DFT results

MnCu2SnTe3Se (Cm); HSEsol (remark: doubtful); calculated band gap: 0.59 eV
MnCo4S8 (F-43m); r2SCAN; shear modulus: 38 GPa; Young's modulus: 98 GPa
Rh3Al4 (R-3m), (10-11) surface, 10.7 Å film; vdW-DF3-opt1; work function: 4.34 eV
SrMgS2 (P4/mmm); PBEsol; volume: 22.7 Å³ per atom